First-principles data

Crystal	Space group	Functional	Result
hexagonal CuGa3Ta2	P6_3/mmc, no. 194	DFT (r2SCAN)	Ta-5d N(E_F) per eV per Ta atom 0.36; Cu-3d N(E_F) per eV per Cu atom 0.055; Ga-4s N(E_F) per eV per Ga atom 0.004; Ga-4p N(E_F) per eV per Ga atom 0.057
InSb2Se	P21/m	r2SCAN+rVV10	In-5s N(E_F) per eV per In atom 0.11; In-5p N(E_F) per eV per In atom 0.079; Sb-5s N(E_F) per eV per Sb atom 0.033; Sb-5p N(E_F) per eV per Sb atom 0.21; Se-4p N(E_F) per eV per Se atom 0.17
tetragonal CuGa3La2Ni4	P-4m2, no. 115	DFT (r2SCAN)	La-5d N(E_F) per eV per La atom 0.70; La-4f N(E_F) per eV per La atom 0.088; Ni-3d N(E_F) per eV per Ni atom 0.63; Cu-3d N(E_F) per eV per Cu atom 0.12; Ga-4s N(E_F) per eV per Ga atom 0.055; Ga-4p N(E_F) per eV per Ga atom 0.60
Ba3Ga2Si4	C2/m	DFT (r2SCAN)	Ba-5d N(E_F) per eV per Ba atom 0.58; Ga-4s N(E_F) per eV per Ga atom 0.022; Ga-4p N(E_F) per eV per Ga atom 0.27; Si-3p N(E_F) per eV per Si atom 0.17
LaFeSi2	R-3m	DFT (r2SCAN)	La-5d N(E_F) per eV per La atom 0.52; La-4f N(E_F) per eV per La atom 0.068; Fe-3d N(E_F) per eV per Fe atom 0.89; Si-3p N(E_F) per eV per Si atom 0.17
tetragonal CaFeGe2Mn	I-4m2, no. 119	DFT (r2SCAN)	Ca-3d N(E_F) per eV per Ca atom 0.097; Mn-3d N(E_F) per eV per Mn atom 0.23; Fe-3d N(E_F) per eV per Fe atom 0.57; Ge-4s N(E_F) per eV per Ge atom 0.002; Ge-4p N(E_F) per eV per Ge atom 0.12
orthorhombic Ir2Si2Sr	Fddd, no. 70	DFT (r2SCAN)	Sr-4d N(E_F) per eV per Sr atom 0.25; Ir-5d N(E_F) per eV per Ir atom 0.21; Si-3p N(E_F) per eV per Si atom 0.18
AgGa3Cr8Se16	P-4m2	DFT (r2SCAN)	Ag-4d N(E_F) per eV per Ag atom 0.017; Ga-4s N(E_F) per eV per Ga atom 0.13; Ga-4p N(E_F) per eV per Ga atom 0.12; Cr-3d N(E_F) per eV per Cr atom 0.42; Se-4p N(E_F) per eV per Se atom 0.095
CrNi7	Fm-3m	DFT (r2SCAN)	Cr-3d N(E_F) per eV per Cr atom 1.64; Ni-3d N(E_F) per eV per Ni atom 1.12
orthorhombic Pd2Sc5	Cccm, no. 66	DFT (r2SCAN)	Sc-3d N(E_F) per eV per Sc atom 0.81; Pd-4d N(E_F) per eV per Pd atom 0.12
orthorhombic Cu4Sn4Tm3	Immm, no. 71	DFT (r2SCAN)	Tm-5d N(E_F) per eV per Tm atom 0.34; Cu-3d N(E_F) per eV per Cu atom 0.062; Sn-5s N(E_F) per eV per Sn atom 0.011; Sn-5p N(E_F) per eV per Sn atom 0.16
tetragonal Cu2S2Tl	I4/mmm, no. 139	DFT (r2SCAN)	Tl-6s N(E_F) per eV per Tl atom 0.068; Tl-6p N(E_F) per eV per Tl atom 0.058; Cu-3d N(E_F) per eV per Cu atom 0.50; S-3p N(E_F) per eV per S atom 0.68
tetragonal As4Pt3RhSr2	P-4m2, no. 115	DFT (r2SCAN)	Sr-4d N(E_F) per eV per Sr atom 0.36; Rh-4d N(E_F) per eV per Rh atom 1.22; Pt-5d N(E_F) per eV per Pt atom 0.45; As-4s N(E_F) per eV per As atom 0.073; As-4p N(E_F) per eV per As atom 0.48
orthorhombic MoTa3	Cmmm, no. 65	DFT (r2SCAN)	Ta-5d N(E_F) per eV per Ta atom 0.87; Mo-4d N(E_F) per eV per Mo atom 0.65
orthorhombic Ag4In3Sn	Pmm2, no. 25	DFT (r2SCAN)	Ag-4d N(E_F) per eV per Ag atom 0.043; In-5s N(E_F) per eV per In atom 0.11; In-5p N(E_F) per eV per In atom 0.34; Sn-5s N(E_F) per eV per Sn atom 0.074; Sn-5p N(E_F) per eV per Sn atom 0.43
LuCrB4	Pbam	DFT (r2SCAN)	Lu-5d N(E_F) per eV per Lu atom 0.063; Lu-4f N(E_F) per eV per Lu atom 0.001; Cr-3d N(E_F) per eV per Cr atom 0.089; B-2p N(E_F) per eV per B atom 0.010
MgPd2PtB	P4/mmm	DFT (r2SCAN)	Pd-4d N(E_F) per eV per Pd atom 0.40; Pt-5d N(E_F) per eV per Pt atom 0.37; B-2p N(E_F) per eV per B atom 0.55
orthorhombic Ca3In4Mg4	Immm, no. 71	DFT (r2SCAN)	Ca-3d N(E_F) per eV per Ca atom 0.47; In-5s N(E_F) per eV per In atom 0.020; In-5p N(E_F) per eV per In atom 0.85